We ran r2SCAN+U on Li2MnNpCl8 (space group No. 10) and found that its sizes of spin moments (with spin-orbit coupling, Mn) is 4.45 μB and its sizes of spin moments (with spin-orbit coupling, Np) is 2.72 μB.
When BaPb2MnSe4 (space group Cmcm) is calculated with r2SCAN+rVV10, the sizes of spin moments (with spin-orbit coupling, Mn) is 4.18 μB.
When CsUNpO6 (space group No. 74) is calculated with r²SCAN, the sizes of spin moments (with spin-orbit coupling, Np) is 1.58 μB.
When HfFeGe2 (space group P4/nmm) is calculated with r²SCAN, the sizes of spin moments (with spin-orbit coupling, Fe) is 2.87 μB.
When Ba2Cu2P2Te2O13 (space group No. 15) is calculated with r2SCAN+U, the sizes of spin moments (with spin-orbit coupling, Cu) is 0.72 μB.
We ran r2SCAN+rVV10 on TaV3Se8 (space group No. 166) and found that its sizes of spin moments (with spin-orbit coupling, V) is 1.44 μB, its sizes of spin moments (with spin-orbit coupling, Se) is 0.11 μB and its net spin moment (with spin-orbit coupling) is 4.11 μB per formula unit.
We ran r²SCAN on Tl4AgZn3F12 (space group Im-3m) and found that its sizes of spin moments (with spin-orbit coupling, Ag) is 0.53 μB.
When Pb2Mo(PO4)(P2O7) (space group No. 14) is calculated with r2SCAN+U, the sizes of spin moments (with spin-orbit coupling, Mo) is 1.76 μB.
We ran r2SCAN+U+rVV10 on Fe3Sb2O4Br4 (space group No. 64) and found that its sizes of spin moments (with spin-orbit coupling, Fe) is 3.29 μB.
When Hf2Mo (space group No. 139) is calculated with r²SCAN, the sizes of spin moments (with spin-orbit coupling, Hf) is 0.15 μB and the net spin moment (with spin-orbit coupling) is 0.55 μB per formula unit.
We ran r2SCAN+rVV10 on LiPtBr4 (space group No. 14) and found that its sizes of spin moments (with spin-orbit coupling, Pt) is 0.47 μB.
We ran r2SCAN+U+rVV10 on CsPbMn2Cl8 (space group No. 147) and found that its sizes of spin moments (with spin-orbit coupling, Mn) is 4.18 μB and its net spin moment (with spin-orbit coupling) is 9.00 μB per formula unit.
We ran r2SCAN+rVV10 on NpOBr4 (space group No. 87) and found that its sizes of spin moments (with spin-orbit coupling, Np) is 1.12 μB.
We ran r2SCAN+U+rVV10 on WSe6ICl6 (space group No. 2) and found that its sizes of spin moments (with spin-orbit coupling, W) is 0.62 μB and its net spin moment (with spin-orbit coupling) is 0.96 μB per formula unit.
We ran r2SCAN+rVV10 on Rb3Sc2US6 (space group No. 12) and found that its sizes of spin moments (with spin-orbit coupling, U) is 2.33 μB and its net spin moment (with spin-orbit coupling) is 2.86 μB per formula unit.
We ran r2SCAN+U on FrNi(CO3)2 (space group No. 148) and found that its sizes of spin moments (with spin-orbit coupling, Ni) is 1.57 μB and its net spin moment (with spin-orbit coupling) is 1.00 μB per formula unit.
When Tl2Mn2ZrSe4 (space group C2/m) is calculated with r²SCAN, the sizes of spin moments (with spin-orbit coupling, Mn) is 3.90 μB and the sizes of spin moments (with spin-orbit coupling, Zr) is 0.62 μB.
When Ag2Co2NpS6 (space group No. 12) is calculated with r²SCAN, the sizes of spin moments (with spin-orbit coupling, Np) is 2.68 μB and the net spin moment (with spin-orbit coupling) is 2.87 μB per formula unit.
When MnIn5I7 (space group No. 8) is calculated with r2SCAN+U+rVV10, the sizes of spin moments (with spin-orbit coupling, Mn) is 4.51 μB and the net spin moment (with spin-orbit coupling) is 5.00 μB per formula unit.
We ran r²SCAN on ThAm2O6 (space group P-3m1) and found that its sizes of spin moments (with spin-orbit coupling, Am) is 4.62 μB and its net spin moment (with spin-orbit coupling) is 9.67 μB per formula unit.
We ran r²SCAN on La2MnPt4Sn3 (space group No. 115) and found that its sizes of spin moments (with spin-orbit coupling, Mn) is 4.10 μB.
We ran r2SCAN+rVV10 on K6PuBr8 (space group No. 148) and found that its sizes of spin moments (with spin-orbit coupling, Pu) is 5.37 μB and its net spin moment (with spin-orbit coupling) is 5.86 μB per formula unit.
When Ba2Rh3IrSb4 (space group P-4m2) is calculated with r²SCAN, the sizes of spin moments (with spin-orbit coupling, Rh) is 0.00 μB and the sizes of spin moments (with spin-orbit coupling, Ir) is 0.00 μB.
When LiPuBr4 (space group P2/m) is calculated with r2SCAN+rVV10, the sizes of spin moments (with spin-orbit coupling, Pu) is 4.60 μB.
We ran r²SCAN on MgTi2FeIr2Al2 (space group P-4m2) and found that its sizes of spin moments (with spin-orbit coupling, Fe) is 2.22 μB.
When VCoRuSn (space group No. 216) is calculated with r²SCAN, the sizes of spin moments (with spin-orbit coupling, V) is 0.57 μB, the sizes of spin moments (with spin-orbit coupling, Co) is 1.57 μB and the net spin moment (with spin-orbit coupling) is 2.01 μB per formula unit.
When CsOsH2Br8 (space group No. 2) is calculated with r2SCAN+rVV10, the sizes of spin moments (with spin-orbit coupling, Os) is 1.55 μB.
When Tl-1212 TlSr2YCu2O7 is calculated with r2SCAN+U, the sizes of spin moments (with spin-orbit coupling, Cu) is 0.59 μB.
When GdBi2O4Cl (space group No. 123) is calculated with r²SCAN, the sizes of spin moments (with spin-orbit coupling, Gd) is 6.86 μB.
We ran r2SCAN+rVV10 on KFePuS3 (space group No. 11) and found that its sizes of spin moments (with spin-orbit coupling, Fe) is 3.21 μB, its sizes of spin moments (with spin-orbit coupling, Pu) is 4.39 μB and its sizes of spin moments (with spin-orbit coupling, S) is 0.12 μB.
When Na2PuF6 (space group Immm) is calculated with r²SCAN, the sizes of spin moments (with spin-orbit coupling, Pu) is 3.39 μB and the net spin moment (with spin-orbit coupling) is 3.85 μB per formula unit.
We ran r2SCAN+rVV10 on GdYZr2Sb2 (space group No. 107) and found that its sizes of spin moments (with spin-orbit coupling, Gd) is 7.27 μB and its sizes of spin moments (with spin-orbit coupling, Y) is 0.15 μB.